Computed values

According to r2SCAN meta-GGA, a (111) slab of Fe9Co7 (space group Pm-3m) (Fe (out of 4 Fe) termination above FeCo3) has a work function of 4.16 eV.

According to r2SCAN meta-GGA, a (111) slab of V2RuOs (space group Fm-3m) has a work function of 4.19 eV.

According to r2SCAN meta-GGA, the (010) surface of La2Cu3Ga (space group Fmmm) (ending in LaCuGa over LaCu2) has a work function of 3.59 eV.

According to HSE06 hybrid DFT, the (100) surface of HfNb2Si2 (space group P4/mbm) (3.4 Å film) has a work function of 3.99 eV.

At the r2SCAN meta-GGA level, a (100) slab of HoCu4Ag (space group F-43m) (a half layer of Cu termination above Ho) shows a work function of 3.70 eV.

At the r2SCAN meta-GGA level, the (110) surface of Sr2Pt4Si2As (space group I-4m2) shows a work function of 3.73 eV.

According to r2SCAN meta-GGA, a (100) slab of CaCr2Al10 (space group P4/nmm) (a half layer of Al termination above Ca2Cr2Al2, 4 Al, 4 Al, CrAl, CrAl, 4 Al, 4 Al, Ca2Cr2Al2, 4 Al and 4 Al) has a work function of 3.96 eV.

According to r²SCAN+rVV10, a (150) slab of PaMnSi2 (space group Cmcm) has a work function of 3.95 eV.

According to DFT-LDA, a (11-20) slab of La2SbSe (space group R-3m) (d_slab = 11.1 Å) has a work function of 3.23 eV.

At the r2SCAN meta-GGA level, a (100) slab of SrMg9Al2 (space group I4_1/amd) (2 Mg termination above 2 Mg and Al) shows a work function of 3.52 eV.

At the r2SCAN meta-GGA level, a (111) slab of full-Heusler Co2FeGa (a half layer of Co termination above Fe) shows a work function of 4.09 eV.

According to TM, a (100)-oriented film of MoCo2Pt (~7 Å thick, outermost Co replaced by Rh) (remark: doubtful) has a work function of 5.03 eV.

According to r2SCAN meta-GGA, a (021) slab of Y6RuRh5 (space group Cmmm) (Y termination above Rh, Y, Rh, Y, Rh, Y and Ru) has a work function of 2.89 eV.

At the r2SCAN meta-GGA level, the (101) surface of Ca3Au3In (space group Pnma) (ending in Ca over Ca and In) shows a work function of 3.00 eV.

According to optPBE-vdW, a (001) slab of Au2Cu (space group Pnma) (d_slab = 8.3 Å) (remark: doubtful) has a work function of 4.89 eV.

According to r2SCAN meta-GGA, the (10-10) surface of MgCr6P4 (space group P-6m2) (ending in half a plane of Mg over 2 Cr) has a work function of 3.84 eV.